Calculated properties

Calculations on B2 TcTi with GGA-PBEsol yield a bulk modulus B_0 of 222 GPa.

With revTPSS, we obtain for wurtzite aluminum nitride in P63mc, #186 a softest optical mode frequency at q = 0 (negative if unstable) of 234.6 cm⁻¹.

With SevenNet-0 (machine-learned potential), we obtain for C2NbSi in P-4m2, #115 a cell volume per atom of 12.4 A^3/atom.

Calculations on TlHgInTe4 in I-4 with r²SCAN yield a cell volume per atom of 36.6 A^3/atom.